Simulation summary

A7 P (R-3m), -0.5% uniaxial strain along [1-100]; PBEsol+D3(BJ); theoretical electronic band gap 0.00 eV [measured: unstrained P (black phosphorus, Cmce): band gap 0.3 eV (direct)]
zincblende SiGe, +1% isotropic strain within the (110) plane; GFN1-xTB (tight binding); volume per atom 23.5 A^3/atom
chalcopyrite CuGaTe2, cell and ions relaxed in r2SCAN+rVV10; CAM-B3LYP; theoretical electronic band gap 3.70 eV [measured: band gap 1.2 eV (chalcopyrite, 300 K)]
hexagonal GaTi4N3 (P63/mmc); r²SCAN+DMFT at 600 K; magnetic-ion character at the poorer band edge in DMFT, set to 0 if gapless or if a wide band determines the gap 0.00 %
hexagonal BaCu2Si (P63/mmc); r²SCAN; 11 component of the elastic stiffness tensor in Voigt notation 151 GPa; 12 component of the elastic stiffness tensor in Voigt notation 53.7 GPa; 13 component of the elastic stiffness tensor in Voigt notation 22.1 GPa; 33 component of the elastic stiffness tensor in Voigt notation 105 GPa; 44 component of the elastic stiffness tensor in Voigt notation 10.8 GPa
triclinic NbV3(PO4)6 (P1); r²SCAN+U; Nb 4d orbital occupancy per atom 2.5; normalized first moment of the occupied Nb 4d projected density of states about the VBM -5.75 eV; V 3d orbital occupancy per atom 2.9; normalized first moment of the occupied V 3d projected density of states about the VBM -4.41 eV; P 3p orbital occupancy per atom 1.0; normalized first moment of the occupied P 3p projected density of states about the VBM -6.28 eV
Ti3NbN (Pm-3m); r²SCAN; volume-normalized absorption cross section of a small nanosphere in water (400–700 nm) 12 μm²/μm³; volume-normalized absorption cross section of a small nanosphere in water (700–1350 nm) 4.1 μm²/μm³
orthorhombic Mg8B5N10I (Imma); r²SCAN; theoretical electronic band gap 3.18 eV
HfPd5Al (P4/mmm); r²SCAN; absolute value of eQV_zz/h at the aluminum nucleus 1.06 MHz; frequency of the uppermost Al NQR line 0.319 MHz
TaMoB4 (Immm); r²SCAN; density of states at the Fermi energy including spin-orbit interaction 0.33 per eV per atom
monoclinic Ni2Rh (P21/m); r²SCAN; theoretical electronic band gap 0.00 eV
monoclinic Ga4SnSe7 (Pc); revPBE+D3 (remark: D3 may have made this false); formation energy per atom -0.55 eV atom⁻¹
rhombohedral ZrTiV2N4 (R-3m), B_N (next to 3 Ti and 3 Zr), x_B = 12.5%; r²SCAN+D3(BJ); near-Fermi-level density of states (DOS, window half-width ≈ 0.4 eV) 0.576 states/eV per atom
LiN3 (C2/m), N vacancy, site 2d at 0 0.5 0.5; HSE; E(1+/0) - E_VBM 3.54 eV; E_CBM - E(1+/0) 1.48 eV; E(0/1-) - E_VBM 4.51 eV; E_CBM - E(0/1-) 0.51 eV
Mn9Co2Pt (P-3m1); GGA-PBEsol; near-Fermi-level density of states (DOS, window half-width ≈ 0.4 eV) 1.361 states/eV per atom; modulus of rigidity (Hill average) 155.0 GPa; modulus of elasticity (Hill average) 396.7 GPa; highest Γ-point phonon frequency of the simulation cell 314.2 cm-1; Poisson's ratio (Voigt–Reuss–Hill average) 0.280; polycrystalline longitudinal sound velocity 6.962 km s⁻¹
Ni(111) on YOF(0001) (rhombohedral oxyfluoride structure); r²SCAN+rVV10 (remark: this method failed a lab check: a work of adhesion's change between two substrates); W_sep 0.57 J m⁻²; interfacial work of adhesion (bounded above by 2γ of the metal) 0.57 J m⁻²; wetting angle θ 140 °